DFT results

r2SCAN meta-GGA gives Sr2PdCuN in P4/mmm an E_above_hull of 73 meV/atom, an atomisation energy per atom of 3.77 eV per atom, an electronic DOS g(EF) of 0.18 per eV per atom, a bare linear specific-heat coefficient γb of 2.15 mJ/(mol K²) and a volumetric mass density of 5.75 g/cm³.
r2SCAN meta-GGA gives half-Heusler BiErPt (remark: 4f levels left out) an E_above_hull of 0.0 meV/atom, an electronic DOS g(EF) of 0.018 per eV per atom, a bare linear specific-heat coefficient γb of 0.12 mJ/(mol K²), a volumetric mass density of 12.89 g/cm³ and a DFT+SOC formation energy of -1.124 eV per atom.
r2SCAN+U gives AsCrNiO6 in P42nm, #102 an E_above_hull of 110 meV/atom, an electronic DOS g(EF) of 0.15 per eV per atom, a bare linear specific-heat coefficient γb of 3.15 mJ/(mol K²) and a volumetric mass density of 5.56 g/cm³.
r2SCAN meta-GGA predicts that Y6Co2Ga in Immm has an E_above_hull of 19 meV/atom, an atomisation energy per atom of 4.33 eV per atom, an electronic DOS g(EF) of 0.65 per eV per atom, a bare linear specific-heat coefficient γb of 13.77 mJ/(mol K²) and a volumetric mass density of 5.35 g/cm³.
r2SCAN meta-GGA gives NiCu in Pnma an E_above_hull of 52 meV/atom, an atomisation energy per atom of 4.22 eV per atom, an electronic DOS g(EF) of 0.79 per eV per atom, a bare linear specific-heat coefficient γb of 3.72 mJ/(mol K²) and a volumetric mass density of 9.30 g/cm³.
r2SCAN meta-GGA predicts that Be2Co3Si in P-3m1, #164 has an E_above_hull of 0.0 meV/atom, an atomisation energy per atom of 4.84 eV per atom, an electronic DOS g(EF) of 0.24 per eV per atom, a bare linear specific-heat coefficient γb of 3.36 mJ/(mol K²) and a volumetric mass density of 6.80 g/cm³.
r2SCAN meta-GGA gives La2NaO6Pt in P21/c, #14 an E_above_hull of 2 meV/atom, an atomisation energy per atom of 5.56 eV per atom, an electronic DOS g(EF) of 0.31 per eV per atom, a bare linear specific-heat coefficient γb of 7.4 mJ/(mol K²), a volumetric mass density of 7.33 g/cm³ and a DFT+SOC formation energy of -2.418 eV per atom.
r2SCAN meta-GGA gives CaLaRu2Si2 in P4mm, #99 an E_above_hull of 1 meV/atom, an atomisation energy per atom of 5.44 eV per atom, an electronic DOS g(EF) of 0.58 per eV per atom, a bare linear specific-heat coefficient γb of 8.16 mJ/(mol K²) and a volumetric mass density of 5.83 g/cm³.
r2SCAN meta-GGA gives IrNiSr in Imma, #74 an E_above_hull of 58 meV/atom, an atomisation energy per atom of 4.71 eV per atom, an electronic DOS g(EF) of 0.57 per eV per atom, a bare linear specific-heat coefficient γb of 4.02 mJ/(mol K²), a volumetric mass density of 10.5 g/cm³ and a DFT+SOC formation energy of -0.181 eV per atom.
r2SCAN+rVV10 gives Bi5In4Sn2 in C2/m, #12 an E_above_hull of 101 meV/atom, an atomisation energy per atom of 2.68 eV per atom, an electronic DOS g(EF) of 0.40 per eV per atom, a bare linear specific-heat coefficient γb of 10.3 mJ/(mol K²), a volumetric mass density of 8.49 g/cm³ and a DFT+SOC formation energy of 0.076 eV per atom.
r2SCAN meta-GGA predicts that IrO3Sr2 in Immm, #71 has an E_above_hull of 97 meV/atom, an atomisation energy per atom of 5.40 eV per atom, an electronic DOS g(EF) of 0.25 per eV per atom, a bare linear specific-heat coefficient γb of 3.48 mJ/(mol K²), a volumetric mass density of 7.59 g/cm³ and a DFT+SOC formation energy of -2.196 eV per atom.
r2SCAN meta-GGA gives AcCe2Pt4 in Immm, #71 an E_above_hull of 0.0 meV/atom, an atomisation energy per atom of 6.09 eV per atom, an electronic DOS g(EF) of 1.35 per eV per atom, a bare linear specific-heat coefficient γb of 22.26 mJ/(mol K²), a volumetric mass density of 12.66 g/cm³ and a DFT+SOC formation energy of -1.163 eV per atom.